Simulation summary

r²SCAN+rVV10 run on C11H9F3N2O3 (P-1) finished: energy above hull = 389 meV/atom, cohesive energy = 4.90 eV/atom, density = 1.67 g/cm³
DFT (PBEsol) run on Pb₄GeSe₃Te₂ (R3̄m, No. 166) (remark: doubtful: the gap is so narrow that the bands may be inverted) finished: hole mass (harmonic mean over directions) = 0.096 m_e
r2SCAN meta-GGA run on NbIr2Zn (I4/mmm) finished: interband ε2 (0.5 eV) = 12, interband ε2 (0.75 eV) = 9.3, interband ε2 (1 eV) = 12, interband ε2 (1.25 eV) = 12, interband ε2 (1.5 eV) = 18, interband ε2 (2 eV) = 26
r²SCAN with HSE06 band edges run on scheelite-type LaAsO₄, N_O center, growth conditions most conducive to defect formation finished: formation energy with Fermi level in mid gap = 3.07 eV
r²SCAN+rVV10 run on YCo₅(101̄0) on a tetragonal YSi₂(101) substrate finished: work of separation = 3.51 J/m², shortest distance across = 2.21 Å, contact potential = 0.17 eV
r²SCAN+rVV10 run on CuTaNbS4 (P3m1) finished: shear modulus = 34.6 GPa, Young's modulus = 89.4 GPa, Poisson ratio = 0.29, density = 6.25 g/cm³, hydrostatic bulk modulus = 64.8 GPa
DFT (PBEsol) run on BaGaAs (P3m1, No. 156), same cell size and shape as BaGaSb (remark: doubtful) finished: static dielectric constant = 36.4
r2SCAN meta-GGA run on MgAl2S4 (Pnma) finished: rms displacement at 298 K (Mg, a) = 0.094 Å, rms displacement at 298 K (Mg, b) = 0.104 Å, rms displacement at 298 K (Mg, c) = 0.099 Å, rms displacement at 298 K (Al, a) = 0.094 Å, rms displacement at 298 K (Al, b) = 0.087 Å, rms displacement at 298 K (Al, c) = 0.081 Å
PET-OMAD-S (machine-learned potential) run on YB (R3̄m, No. 166) finished: lowest optical phonon at the zone centre (negative if imaginary) = 137.5 cm⁻¹
r2SCAN meta-GGA run on Mg₃HfNi₈ (R3m, No. 160) finished: reflectance (450 nm) = 50 %, reflectance (550 nm) = 59 %, reflectance (633 nm) = 64 %, reflectance (650 nm) = 64 %
HSEsol run on YbPt2As2 (Fmmm) finished: theoretical band gap = 0.00 eV
r2SCAN meta-GGA run on SrPdPt3B (P6/mmm) finished: electrons per atom (filled shells, Pd 4d) = 9.5, band centre from the Fermi level (filled shells, Pd 4d) = -2.15 eV, electrons per atom (filled shells, Pt 5d) = 9.0, band centre from the Fermi level (filled shells, Pt 5d) = -3.47 eV, electrons per atom (filled shells, B 2p) = 2.5, band centre from the Fermi level (filled shells, B 2p) = -5.20 eV